Simulation summary

## Th2FeS5 (C2/c)
DFT-r2SCAN results
Vzz at the Fe nucleus: 12.4 ×10²¹ V/m²
EFG asymmetry parameter η at the Fe site: 0.98
Vzz at the Th nucleus: -15.1 ×10²¹ V/m²
EFG asymmetry parameter η at the Th site: 0.90
absolute value of the nuclear quadrupole coupling constant of thorium: 1136 MHz
maximum thorium nuclear quadrupole resonance (NQR) frequency: 305 MHz

## HgCuTeCl (Pbam)
r2SCAN+rVV10 results
Vzz at the Cu nucleus: 9.12 ×10²¹ V/m²
EFG asymmetry parameter η at the Cu site: 0.35
absolute value of the nuclear quadrupole coupling constant of copper: 48.5 MHz
maximum copper nuclear quadrupole resonance (NQR) frequency: 24.8 MHz
Vzz at the Te nucleus: -33.5 ×10²¹ V/m²
EFG asymmetry parameter η at the Te site: 0.07